{"compound": "AgMgSr₄", "space_group": "P4/mmm, tetragonal", "method": "r2SCAN+SOC", "volume of the conventional unit cell [Å³]": 242.6, "number of formula units Z": 1}
{"compound": "hexagonal close-packed Pt", "method": "GGA-PBEsol", "unit cell volume (2 atoms) [Å³]": 30.24}
{"compound": "SiTeZr", "space_group": "P4/nmm, tetragonal", "method": "r²SCAN", "remark": "doubtful: it relaxed to a cell whose proportions differ from the given one's by over 8%", "unit cell volume (6 atoms) [Å³]": 138.4}
{"compound": "C₆H₈N₂O₂", "space_group": "P2₁/c, monoclinic", "method": "r2SCAN+D3(BJ)+SOC", "cell volume V (36 atoms) [Å³]": 303.0, "volume per atom [Å³]": 8.416}
{"compound": "TlSe-type InKS₂", "space_group": "I4/mcm, tetragonal", "method": "HSE", "volume of the conventional unit cell (16 atoms) [Å³]": 417.3}
{"compound": "Hf₂LaZr", "space_group": "Pmm2, orthorhombic", "method": "GGA-PBE", "unit-cell volume [Å³]": 103.8, "number of formula units Z": 1}
{"compound": "AgAuBi₂Cd₂", "space_group": "R3m, rhombohedral", "method": "GGA-PBE", "volume of the unit cell (hexagonal axes, 18 atoms) [Å³]": 476.5, "volume per atom [Å³]": 26.47}
{"compound": "Ag₂S", "space_group": "Cmcm, orthorhombic", "method": "PET-OMAD-S (machine-learned potential)", "unit-cell volume [Å³]": 226.8, "number of atoms in the cell": 12, "volume per atom [Å³]": 18.90}